Task: estimate the rVV10 result for LiH3S2 (space group C2/m).
Answer: unit cell volume 393.7 Å³ and number of atoms in the cell 24

Task: estimate the DFT (r2SCAN) result for Ga3 Ir1 (space group P4₂/mnm).
Answer: unit cell volume 281.0 Å³ and number of atoms in the cell 16

Task: estimate the MACE-MPA-0 (machine-learned potential) result for Ga1 In1 O3 (space group R3̄).
Answer: unit cell volume (hexagonal axes, Z = 6) 346.2 Å³

Q: What does PET-OMAD-S (machine-learned potential) give for Si3 Sn1 (space group R3m)?
A: The unit cell volume (hexagonal axes) is 279.2 Å³ and the number of formula units Z is 3.